formula  symmetry  method  remark  result
monoclinic Br2GeP2Zn2  C2  PET-OMat-S+D3(BJ) (machine-learned potential)  -  volume of the unit cell (Z = 2) 331.2 Å³
RbMgAuS2  Cmme  r2SCAN+SOC  -  unit cell volume (20 atoms) 515.5 Å³
GaAlSb2  P3m1  PBE  -  unit cell volume 120.5 Å³; number of formula units Z 1
triclinic Al3GaS2Se4  P1  PBEsol  doubtful: it relaxed to a cell whose proportions differ from the given one's by over 8%  unit cell volume 236.4 Å³; number of formula units Z 1
orthorhombic Cd2HgTe4Zn  Pmm2  N12  -  cell volume V 264.8 Å³; number of formula units Z 1
tetragonal Pb2SSe  P4/mmm  TPSS  -  unit cell volume (4 atoms) 112.6 Å³
orthorhombic Hg7SSe6  Imm2  PBEsol  -  unit cell volume 797.8 Å³; number of atoms in the cell 28
tetragonal HgIn2Na  P4/mmm  r2SCAN  -  unit cell volume (4 atoms) 97.76 Å³